r2SCAN with spin–orbit coupling predicts that holes in the valence band of SrZnAsF (space group P4/nmm, No. 129) (remark: The undoped crystal's own electrons and holes change the coefficient by 10 μV/K or more up to 10¹⁸ per cm³ at 900 K, and the second set's often at heavier doping and lower temperature too. Those values hang on the gap, and on giving electrons and holes the same relaxation time. r2SCAN usually makes a gap too narrow. HSE06 gives these bands a gap of 1.42 eV) has a highest power factor normalised by the relaxation time at 300 K with a Seebeck coefficient of magnitude no less than 100 microvolts per K of 17 ×10¹⁰ W/(m K² s).
r2SCAN with spin–orbit coupling predicts that holes in the valence band of BiInS2 (space group C2/m, No. 12) (remark: The undoped crystal's own electrons and holes change the coefficient by 10 μV/K or more up to 10²⁰ per cm³ at 300 K, up to 10²⁰ at 600 K and up to 10²⁰ at 900 K, and the second set's often at heavier doping and lower temperature too. Those values hang on the overlap, and on giving electrons and holes the same relaxation time. r2SCAN can close a real gap. HSE06 gives these bands no gap) has a (S²σ/τ)_max at T = 300 K of 1.5 ×10¹⁰ W/(m K² s), a (S²σ/τ)_max at T = 600 K of 4.1 ×10¹⁰ W/(m K² s) and a (S²σ/τ)_max at T = 900 K of 5.6 ×10¹⁰ W/(m K² s).
r2SCAN with spin–orbit coupling gives holes in the valence band of TlAgSe (space group Pnma, No. 62) (remark: The undoped crystal's own electrons and holes change the coefficient by 10 μV/K or more up to 10¹⁸ per cm³ at 600 K and up to 10¹⁹ at 900 K, and the second set's often at heavier doping and lower temperature too. Those values, of which some even have their sign reversed, hang on the gap, and on giving electrons and holes the same relaxation time. r2SCAN usually makes a gap too narrow. HSE06 gives these bands a gap of 0.99 eV) a highest power factor normalised by the relaxation time at 300 K with a Seebeck coefficient of magnitude no less than 100 microvolts per K of 16 ×10¹⁰ W/(m K² s).
HSE06 with spin–orbit coupling gives holes in the valence band of La3Ga2AlO9 (space group P-3m1, No. 164) a (S²σ/τ)_max at T = 300 K of 42 ×10¹⁰ W/(m K² s), a (S²σ/τ)_max at T = 600 K of 80 ×10¹⁰ W/(m K² s) and a (S²σ/τ)_max at T = 900 K of 100 ×10¹⁰ W/(m K² s).
HSE06 with spin–orbit coupling gives electrons in the conduction band of langasite-type Sr3Al3TaSi2O14 a (S²σ/τ)_max at T = 300 K of 14 ×10¹⁰ W/(m K² s), a (S²σ/τ)_max at T = 600 K of 12 ×10¹⁰ W/(m K² s) and a (S²σ/τ)_max at T = 900 K of 9.9 ×10¹⁰ W/(m K² s).
HSE06 with spin–orbit coupling gives electrons in the conduction band of tetragonal LaBiOS2 a (S²σ/τ)_max at T = 300 K of 14 ×10¹⁰ W/(m K² s), a (S²σ/τ)_max at T = 600 K of 28 ×10¹⁰ W/(m K² s) and a (S²σ/τ)_max at T = 900 K of 40 ×10¹⁰ W/(m K² s).
r2SCAN with spin–orbit coupling predicts that holes in the valence band of scandium(III) telluride (Sc2Te3) (space group P-31c, No. 163) (remark: The undoped crystal's own electrons and holes change the coefficient by 10 μV/K or more up to 10¹⁸ per cm³ at 300 K, up to 10¹⁹ at 600 K and up to 10²⁰ at 900 K, and the second set's often at heavier doping and lower temperature too. Those values hang on the gap, and on giving electrons and holes the same relaxation time. r2SCAN usually makes a gap too narrow. HSE06 gives these bands a gap of 0.54 eV) has a (S²σ/τ)_max at T = 300 K of 3.3 ×10¹⁰ W/(m K² s), a (S²σ/τ)_max at T = 600 K of 9.3 ×10¹⁰ W/(m K² s) and a (S²σ/τ)_max at T = 900 K of 16 ×10¹⁰ W/(m K² s).
r2SCAN with spin–orbit coupling gives electrons in Ca2Hf7O16 (space group R-3) a (S²σ/τ)_max at T = 300 K of 10 ×10¹⁰ W/(m K² s), a (S²σ/τ)_max at T = 600 K of 9.6 ×10¹⁰ W/(m K² s) and a (S²σ/τ)_max at T = 900 K of 10 ×10¹⁰ W/(m K² s).
HSE06 with spin–orbit coupling gives electrons in the conduction band of vacancy-ordered double perovskite rubidium hexaiodoplatinate a (S²σ/τ)_max at T = 300 K of 6.9 ×10¹⁰ W/(m K² s), a (S²σ/τ)_max at T = 600 K of 18 ×10¹⁰ W/(m K² s) and a (S²σ/τ)_max at T = 900 K of 30 ×10¹⁰ W/(m K² s).
HSE06 with spin–orbit coupling gives electrons in the conduction band of Mg2OsH6 (space group Fm-3m, No. 225) a (S²σ/τ)_max at T = 300 K of 22 ×10¹⁰ W/(m K² s), a (S²σ/τ)_max at T = 600 K of 61 ×10¹⁰ W/(m K² s) and a (S²σ/τ)_max at T = 900 K of 110 ×10¹⁰ W/(m K² s).
DFT-HSE06 predicts that electrons in the conduction band of CsTmS2 (space group R-3m, No. 166) has a (S²σ/τ)_max at T = 300 K of 11 ×10¹⁰ W/(m K² s), a (S²σ/τ)_max at T = 600 K of 30 ×10¹⁰ W/(m K² s) and a (S²σ/τ)_max at T = 900 K of 55 ×10¹⁰ W/(m K² s).
r2SCAN with spin–orbit coupling gives holes in the valence band of columbite-type zinc metavanadate a (S²σ/τ)_max at T = 300 K of 23 ×10¹⁰ W/(m K² s), a (S²σ/τ)_max at T = 600 K of 27 ×10¹⁰ W/(m K² s) and a (S²σ/τ)_max at T = 900 K of 27 ×10¹⁰ W/(m K² s).